{"formula": "Sr₂₃O₂₂(O₂)₂", "sg": "P4/mmm", "xc": "r2SCAN meta-GGA", "unit-cell volume [Å³]": 848.7, "number of formula units Z": 1, "volume per atom [Å³]": 17.32}
{"formula": "YNi₇Al₄", "sg": "Pm", "xc": "HISS", "unit-cell volume [Å³]": 154.7, "number of atoms in the cell": 12}
{"formula": "Cd₄SeTe₃", "sg": "P3m1", "xc": "DFT (PBE)", "unit-cell volume (8 atoms) [Å³]": 276.9}
{"formula": "cristobalite-type germanium(IV) oxide", "sg": "P4₁2₁2", "xc": "PET-MAD-S 1.6 (machine-learned potential)", "unit-cell volume (Z = 4) [Å³]": 176.5, "volume per atom [Å³]": 14.71}
{"formula": "CuNb₂Te₄", "sg": "Pm", "xc": "r2SCAN meta-GGA", "unit-cell volume (7 atoms) [Å³]": 174.6}
{"formula": "zinc-blende AlAs", "sg": "F-43m", "xc": "r2SCAN meta-GGA", "unit-cell volume [Å³]": 183.1, "number of formula units Z": 4}
{"formula": "CdIn₂SnN₄", "sg": "Pc", "xc": "r2SCAN+rVV10", "unit-cell volume [Å³]": 247.4, "number of formula units Z": 2, "volume per atom [Å³]": 15.46}
{"formula": "Te (tellurium)", "sg": "Pnnm", "xc": "rev-vdW-DF2", "unit-cell volume (24 atoms) [Å³]": 900.7, "volume per atom [Å³]": 37.53}